Calculated properties

Formula  Symmetry  Case  Functional  Result
monoclinic Sc3Cu2In4  C2/m, no. 12  -  r²SCAN  Sc 3d projected DOS at the Fermi level (states/eV per Sc atom) 0.92; Cu 3d projected DOS at the Fermi level (states/eV per Cu atom) 0.12; In 5s projected DOS at the Fermi level (states/eV per In atom) 0.023; In 5p projected DOS at the Fermi level (states/eV per In atom) 0.31
rhombohedral Rb2HgNpBr6  R-3, no. 148  -  r2SCAN+rVV10  absolute local spin moment on Np including SOC 2.85 μB
SiO2  Cc  +1.5% biaxial strain in the (001) plane  HSE06  largest O–ligand distance in the first coordination shell 1.610 Å
CsGaCr2O8  P-3m1  -  r²SCAN  electric field gradient V_zz at Cs -1.97 ×10²¹ V/m²; EFG asymmetry parameter η at the Cs site 0.00; Cs quadrupolar coupling constant C_Q (absolute value) 0.163 MHz; highest ν_NQR(Cs) 0.035 MHz; electric field gradient V_zz at Ga -0.28 ×10²¹ V/m²; EFG asymmetry parameter η at the Ga site 0.00